Computed values

AlSnS$_{2}$ (I4/mcm, No. 140) / HSE / calculated fundamental gap including spin–orbit effects: 0.00 eV
1L-MoSSe (Se side down)/VN(100) / r2SCAN+rVV10 / unrelaxed W$_{sep}$: 0.583 J/m^2 / height of the monolayer above the substrate surface: 3.00 Å / work function Φ of the contact: 3.77 eV / vacuum level with the sheet relative to that without it: 1.05 eV
BaMo6Te3S3 (P-6) / r2SCAN+rVV10 / ε$_{2}$ at 0.5 eV excluding the intraband (Drude) term: 0.47 / ε$_{2}$ at 0.75 eV excluding the intraband (Drude) term: 0.07 / ε$_{2}$ at 1 eV excluding the intraband (Drude) term: 0.03 / ε$_{2}$ at 1.25 eV excluding the intraband (Drude) term: 1.4 / ε$_{2}$ at 1.5 eV excluding the intraband (Drude) term: 6.6 / ε$_{2}$ at 2 eV excluding the intraband (Drude) term: 8.4
ReIr$_{3}$ (P6$_{3}$/mmc, No. 194), 193Ir Mössbauer effect / r²SCAN / isomeric shift of iridium referred to Ir metal: 0.29 mm/s
PbHfO$_{3}$/CaHfO$_{3}$, (001) orientation, at the in-plane lattice constant of KTaO$_{3}$ / a dielectric-dependent hybrid+SOC (remark: this method failed a lab check: barrier for electrons) / conduction-band offset (second layer minus the first layer): 2.56 eV
B3 AlSb, (001) biaxial strain, ε$_{∥}$ = -3.6%, ε$_{⊥}$ = 0 / PET-MAD-S 1.6 (machine-learned potential) / lowest Γ-point phonon frequency excluding acoustic modes (imaginary reported as negative): 331.1 1/cm
C2H2CaO4 (P43212) / r2SCAN+rVV10 / distance between the nearest hydrogen and carbon atoms: 1.10 Å / distance between the nearest carbon and oxygen atoms: 1.25 Å / distance between the nearest calcium and oxygen atoms: 2.31 Å
A15 V$_{3}$Ga (Pm$\bar{3}$n, No. 223), (111) face, terminated by half a layer of V over Ga / r²SCAN / μ$_{loc}$ (topmost V atoms): 1.94 Bohr magnetons
ScSbSe3 (P21/m), Mg on Sc's site / HSE / acceptor level (0/-1) above E$_{v}$: 0.03 eV / acceptor level (0/-1) below E$_{c}$: 1.10 eV
NiV2O6 (P21/c) / r2SCANh / calculated electronic band gap: 2.70 eV
hexagonal Dy1 Rh3 Si2 (No. 191) / r2SCAN+SOC (remark: The undoped crystal's own electrons and holes change the coefficient by 10 μV/K or more up to 10²¹ per cm³ at 300 K, up to 10²¹ at 600 K and up to 10²¹ at 900 K, and the second set's often at heavier doping and lower temperature too. Those values, of which some even have their sign reversed, hang on the overlap, and on giving electrons and holes the same relaxation time) / intrinsic a-axis thermopower at 300 K: -5 uV/K / intrinsic a-axis thermopower at 600 K: -11 uV/K / intrinsic a-axis thermopower at 900 K: -18 uV/K / intrinsic Seebeck coefficient along the c axis at 300 K: -2 uV/K / intrinsic Seebeck coefficient along the c axis at 600 K: -3 uV/K / intrinsic Seebeck coefficient along the c axis at 900 K: -3 uV/K
Ni4Pt2Ge (P1) / r²SCAN / volume magnetization μ$_{0M}$: 0.33 T / electron spin polarisation at ε$_{F}$: -52 %